Within HSE06, Ni2PaO6 in C2/m is found to have a calculated gap of one spin of 3.18 eV.
Within r²SCAN, ZrMnRh₂ in No. 123 is found to have a net moment of 1.18 μB/atom.
Within r²SCAN, TbAgSn in No. 186 is found to have a phonon energy below which half of the resistivity at 77 K lies of 10 meV.
SrGeSeO₆ in No. 163 was studied in r²SCAN, where its energy above hull equals 112 meV/atom, its cohesive energy equals 4.54 eV/atom and its density equals 4.91 g/cm³.
Within r²SCAN, FrTl₄F₅ in No. 12 is found to have an energy above hull of 53 meV/atom, a density of 8.13 g/cm³ and a formation energy with spin-orbit coupling of -1.936 eV/atom.
Within r²SCAN, Li₈PoO₆ in No. 148 is found to have a calculated least direct gap of 3.78 eV and a calculated band gap with spin-orbit coupling of 2.90 eV.
a film of GaP(111)B on Bi₂Te₃(0001) was studied in r2SCAN+rVV10, where its work of separation equals 0.407 J/m² and its shortest distance across equals 2.66 Å.
Ti3HgC2 in P63/mmc was studied in r²SCAN, where its density equals 7.73 g/cm³, its energy above competing phases equals -14 meV/atom, its cohesive energy equals 5.77 eV/atom and its states at Fermi level equals 0.34 per eV per atom.